DFT results

PBE run on InGa2Al3N6 (#8) finished: volume of the unit cell (Z = 2) = 284.0 Å³
AM05 run on BaSrGa4 (#216) finished: volume of the unit cell = 553.6 Å³, number of formula units Z = 4
r2SCAN run on KTiPSe5 (#12) finished: volume of the unit cell = 924.8 Å³, number of formula units Z = 4
PET-OMat-S (machine-learned potential) run on ZrPdCuIn (#216) finished: volume of the unit cell = 279.0 Å³, number of formula units Z = 4
SevenNet-0 (machine-learned potential) run on Ga2NP (#160) finished: volume of the unit cell (hexagonal axes, Z = 3) = 200.9 Å³, volume per atom = 16.74 Å³
PBEsol run on YPd6Zn (#123) finished: volume of the unit cell (Z = 1) = 123.9 Å³
r2SCAN run on Tl2BaCr2O8 (#166) finished: volume of the unit cell (hexagonal axes) = 637.7 Å³, number of atoms in the cell = 39
PBE+D3(BJ) run on NbW3Se3STe4 (#6) finished: volume of the unit cell (12 atoms) = 263.9 Å³, volume per atom = 21.99 Å³